First-principles data

(010) SrSn2O3 surface (space group Pcca)
functional: band alignment in G0W0 (on r2SCAN's bands)
G0W0 ionization potential of the most stable surface: 6.75 eV
surface EA (G0W0): 3.00 eV